Simulation summary

At the r2SCAN level, Ti4Ag9C3 in P-3m1 shows a minimum eigenvalue of the electron-phonon resistivity tensor ρe-ph at 300 K of 6.96 μΩ-cm, a resistivity anisotropy ρ_max/ρ_min of 3.96, a Ziman resistivity ρe-ph at T = 77 K (r²SCAN) of 1.39 μΩ-cm, a r2SCAN relative temperature coefficient of the electron-phonon resistivity, d(ln ρ)/dT, at 300 K of 0.398 % per K, a Drude momentum relaxation time at T = 300 K calculated with r²SCAN of 23.7 fs and an unscreened plasma frequency ωp from the r²SCAN functional of 4.72 eV. According to r2SCAN, Cu2Ag3 intermetallic in P4/nmm, tetragonal has a minimum eigenvalue of the electron-phonon resistivity tensor ρe-ph at 300 K of 2.73 μΩ-cm. According to PBEsol, YMnCu4 intermetallic in F-43m, cubic has a minimum eigenvalue of the electron-phonon resistivity tensor ρe-ph at 300 K of 24.62 μΩ-cm, a mean current spin polarization ⟨P⟩ (e-ph scattering only) of 35 %, an unsigned mean current spin polarisation with phonon scattering alone of 35 % and a highest spin polarisation of the phonon-limited conductivity along any direction of 35 %. At the PBEsol level, AgAs3 (silver arsenide) in R-3m, rhombohedral shows a minimum eigenvalue of the electron-phonon resistivity tensor ρe-ph at 300 K of 19.84 μΩ-cm, a resistivity anisotropy ρ_max/ρ_min of 1.10, a phonon-limited electrical resistivity at 77 K from the Ziman formula of 4.18 μΩ-cm, a temperature coefficient of the phonon-limited resistivity at 300 K of 0.345 % per K, a Drude relaxation time at 300 K of 3.6 fs and an unscreened plasma energy ħω_p calculated with the PBEsol functional of 8.18 eV. According to PBEsol, Fe3Co2Sn intermetallic in P-3m1, trigonal has a minimum eigenvalue of the electron-phonon resistivity tensor ρe-ph at 300 K of 7.33 μΩ-cm, a mean current spin polarization ⟨P⟩ (e-ph scattering only) of 90 %, an unsigned mean current spin polarisation with phonon scattering alone of 90 % and a highest spin polarisation of the phonon-limited conductivity along any direction of 94 %.